Calculated properties

| compound | symmetry | functional | result |
|---|---|---|---|
| TiPd3Sn | Cmcm | r²SCAN | electronic density of states N(E_F) with SO coupling 0.40 per eV per atom |
| Ru2PtGa3 | Cmmm | r²SCAN | electronic density of states N(E_F) with SO coupling 0.21 per eV per atom |
| Ca4Ag3Au | P4/mmm | r²SCAN | electronic density of states N(E_F) with SO coupling 0.75 per eV per atom |
| LaY2Te3 | Immm | r2SCAN+rVV10 | electronic density of states N(E_F) with SO coupling 0.60 per eV per atom |
| TiTaPt2 | P4/mmm | r²SCAN | electronic density of states N(E_F) with SO coupling 0.55 per eV per atom; SOC-corrected cohesive energy 6.44 eV per atom |
| Au14GaGe | Amm2 | r²SCAN | electronic density of states N(E_F) with SO coupling 0.27 per eV per atom |
| NpNi4Hg | F-43m | r²SCAN | electronic density of states N(E_F) with SO coupling 0.48 per eV per atom |
| CaAg2Au4Al | R-3m | r²SCAN | electronic density of states N(E_F) with SO coupling 0.23 per eV per atom |
| ScHfPd4 | C2/m | r²SCAN | electronic density of states N(E_F) with SO coupling 0.58 per eV per atom |
| Ca2YSn9 | P4/mmm | r²SCAN | electronic density of states N(E_F) with SO coupling 0.39 per eV per atom |
| UAs | R-3m | r²SCAN | electronic density of states N(E_F) with SO coupling 0.77 per eV per atom |